r²SCAN+rVV10 predicts that Tl2AuTaS4 in Fddd has a conventional cell volume (64 atoms) of 1685 Å³. MEAM (force field) predicts that Co<sub>7</sub>Cu<sub>3</sub> intermetallic in #38 has a conventional cell volume of 228.0 Å³ and a number of formula units Z of 2. PET-OMat-S (machine-learned potential) predicts that Y<sub>8</sub>IrZn<sub>2</sub> intermetallic in #12 has a conventional cell volume (22 atoms) of 585.9 Å³. PBEsol gives BaCaTi2O6 in Imm2 a conventional cell volume of 245.0 Å³, a number of atoms in the cell of 20 and a volume per atom of 12.25 Å³. TPSS predicts that the bismuth antimonide BiSb in #216 has a conventional cell volume of 361.5 Å³, a number of formula units Z of 4 and a volume per atom of 45.19 Å³. LDA predicts that D022 Al<sub>3</sub>Ta in #139 has a conventional cell volume (Z = 2) of 121.9 Å³. HSE06+D3(BJ) gives Ti<sub>3</sub>SeS<sub>5</sub> in #146 a conventional cell volume (hexagonal axes, 27 atoms) of 494.4 Å³ and a volume per atom of 18.31 Å³. LDA predicts that Bi2Sb6SeS5Te6 in Pm has a conventional cell volume of 551.9 Å³ and a number of formula units Z of 1. PBEsol predicts that the iron nickel sulfide Fe<sub>3</sub>NiS<sub>6</sub> in #148 has a conventional cell volume (hexagonal axes) of 421.8 Å³ and a number of formula units Z of 3. r²SCAN+D3(BJ) predicts that the palladium platinum tin sulfide PdPtSn<sub>2</sub>S<sub>8</sub> in #2 has a conventional cell volume (12 atoms) of 247.9 Å³. SevenNet-0 (machine-learned potential) predicts that TiNi<sub>2</sub>Pt intermetallic in #225 has a conventional cell volume of 209.7 Å³ and a number of formula units Z of 4. PET-OMat-S (machine-learned potential) gives IrPtCu intermetallic in #156 a conventional cell volume of 42.39 Å³ and a number of formula units Z of 1.